Simulation summary

Q: What does PBEsol give for Ba4SbTe2Cl (space group I4/mmm)?
A: The computed minimum direct band gap is 0.469 eV.

Task: estimate the r²SCAN result for Ge1 Pt5 Sc1 (space group P4/mmm).
Answer: rigidity modulus 85.8 GPa, Young's modulus 227 GPa, ν 0.32, density 16.1 g/cc, bulk modulus under hydrostatic loading 210 GPa and universal anisotropy index A^U 0.24

Task: estimate the r²SCAN+rVV10 result for As1 Ca1 Mg1 Sb1 Sr1 (space group Cmc2$_{1}$) (for T = 600 K).
Answer: κ$_{ph}$ ∥ a 1.9 W/(m K), κ$_{L}$ along b 1.1 W/(m K) and lattice thermal conductivity along the c axis 1.2 W/(m K)

Task: estimate the r²SCAN+rVV10 result for titanium(IV) selenide (TiSe$_{2}$) (space group R$\bar{3}$m).
Answer: optical reflectivity R at 450 nm 28 %, optical reflectivity R at 550 nm 29 %, optical reflectivity R at 633 nm 47 % and optical reflectivity R at 650 nm 50 %